First-principles data

With r²SCAN, we obtain for Ca4Ag3Au (P4/mmm) an imaginary dielectric function ε_2 (interband only) at 0.5 eV of 7.3, an imaginary dielectric function ε_2 (interband only) at 0.75 eV of 3.0, an imaginary dielectric function ε_2 (interband only) at 1 eV of 3.0, an imaginary dielectric function ε_2 (interband only) at 1.25 eV of 4.7, an imaginary dielectric function ε_2 (interband only) at 1.5 eV of 5.5 and an imaginary dielectric function ε_2 (interband only) at 2 eV of 7.2.

With r²SCAN+rVV10 with HSE06 band edges, we obtain for Os(0001) on HfO2(100) (polar orthorhombic hafnia structure) an n-type barrier height of 2.56 eV.